DFT results

| Formula | Symmetry | Method | AFQMC correction to E_coh [eV per atom] |
|---|---|---|---|
| paratellurite (TeO2) | - | AFQMC on cohesion (against r2SCAN+rVV10) | -0.19 |
| GaAlO3 | No. 155 | AFQMC on cohesion (against r2SCAN) | 0.01 |